Simulation summary

WC predicts that Mg3VN3 (Cmcm) has a unit-cell volume (28 atoms) of 336.0 Å³.
DFT-r2SCAN predicts that HfVO3 (R-3, rhombohedral) has a unit-cell volume (hexagonal axes, Z = 6) of 351.6 Å³ and a volume per atom of 11.72 Å³.
DFT-r2SCAN gives Na2TiCrSe4 (P2/m, monoclinic) a unit-cell volume of 168.9 Å³, a number of atoms in the cell of 8 and a volume per atom of 21.11 Å³.
DFT-r2SCAN predicts that Sc2ReSi2 (P4/mbm, tetragonal) has a unit-cell volume (Z = 2) of 165.3 Å³ and a volume per atom of 16.53 Å³.
DFT-PBE gives W6Mo (Fmmm, orthorhombic) a unit-cell volume of 452.9 Å³, a number of atoms in the cell of 28 and a volume per atom of 16.17 Å³.
vdW-DF3-opt2 predicts that Ca6SiGeN6 (R3, rhombohedral) has a unit-cell volume (hexagonal axes) of 656.7 Å³ and a number of formula units Z of 3.
DFT-r2SCAN gives tristrontium aluminate (P1, triclinic) a unit-cell volume of 1023 Å³ and a number of atoms in the cell of 66.
DFT-PBEsol predicts that WMoIrCoCu4 (Amm2, orthorhombic) has a unit-cell volume of 203.7 Å³, a number of atoms in the cell of 16 and a volume per atom of 12.73 Å³.